Calculated properties

* Ga4RuSr (Pmma): r²SCAN field gradient Vzz (Sr) -3.58 ×10²¹ V/m², field gradient's asymmetry (Sr) 0.94, quadrupole coupling size (Sr) 26.4 MHz, highest NQR line (Sr) 4.07 MHz
* Cs2F12RbV3 (P-1): r2SCAN+U field gradient Vzz (Cs) -3.25 ×10²¹ V/m², field gradient's asymmetry (Cs) 0.50, quadrupole coupling size (Cs) 0.269 MHz, highest NQR line (Cs) 0.056 MHz, field gradient Vzz (Rb) -5.02 ×10²¹ V/m², field gradient's asymmetry (Rb) 0.11